Computed values

Compound & Symmetry & System & Functional & Remark & Highest optical phonon frequency at Γ [1/cm] \\
\hline
CaRhAlSi$_2$ & #119 & - & DFT-PBEsol & without LO-TO splitting & 428 \\
Ba2La2O5 & C2/m & - & DFT-PBEsol & without LO-TO splitting & 473 \\
PdPtIn$_3$ & #10 & - & PET-OMat-S (machine-learned potential) & without LO-TO splitting & 175 \\
In$_5$PAs$_3$Sb & #44 & - & DFT-PBEsol & without LO-TO splitting & 291 \\
Y$_5$NbZn$_6$ & #71 & - & PET-MAD-S 1.6 (machine-learned potential) & without LO-TO splitting & 188 \\
BaCo$_2$Si$_2$O$_7$ & #15 & - & r2SCAN+U & without LO-TO splitting & 1022 \\
Ga$_4$Te$_3$Se & #156 & +2.25% shear strain between [0001] and [11-20] & MACE-MPA-0+D3(BJ) (machine-learned potential) & without LO-TO splitting & 257 \\
Pb$_2$SeTe & #129 & +0.8% biaxial strain in the (001) plane & SOGGA & without LO-TO splitting & 124 \\